Calculated properties

Compound	Space group	Theory	Result	lab value
hcp Os	-	DFT (r2SCAN)	energy above hull 0.0 meV/atom; cohesive energy 8.12 eV/atom; states at Fermi level 0.58 per eV per atom; unenhanced Sommerfeld coefficient 1.37 mJ/(mol K²); density 22.54 g/cm³	cohesive energy = 188 kcal/mol (atomization enthalpy at 298 K), Sommerfeld coefficient = 2.35 mJ/(mol K²) (hcp), density = 22.59 g/cm³ (at STP)
SrPt2Au4	I4/mmm	DFT (r2SCAN)	energy above hull 57 meV/atom; cohesive energy 4.24 eV/atom; states at Fermi level 0.39 per eV per atom; unenhanced Sommerfeld coefficient 6.44 mJ/(mol K²); density 15.72 g/cm³; formation energy with spin-orbit coupling -0.402 eV/atom	-
Ca₃Al₂Sn₃	Pnma	DFT (r2SCAN)	energy above hull 0.0 meV/atom; cohesive energy 3.47 eV/atom; states at Fermi level 0.06 per eV per atom; unenhanced Sommerfeld coefficient 1.04 mJ/(mol K²); density 4.09 g/cm³; formation energy with spin-orbit coupling -0.567 eV/atom	-
Nb₄Co₂In₅	P2/m	DFT (r2SCAN)	energy above hull 65 meV/atom; cohesive energy 4.36 eV/atom; states at Fermi level 0.35 per eV per atom; unenhanced Sommerfeld coefficient 9.0 mJ/(mol K²); density 8.61 g/cm³	-